Y4Rh2Pt in R-3m; r2SCAN; mean Bader charge (Y): 1.57 e; mean Bader charge (Rh): -2.17 e; mean Bader charge (Pt): -1.93 e